Crystal & Symmetry & System & Theory & Result \\
\hline
Dy2Cu12Ga5 & R-3m & - & r2SCAN & bulk modulus 124 GPa \\
PbSi3CGe3 & Amm2 & +2.25% biaxial strain in the (010) plane & HSE06 & lowest optical phonon at the zone centre (negative if imaginary) 54.55 cm⁻¹ \\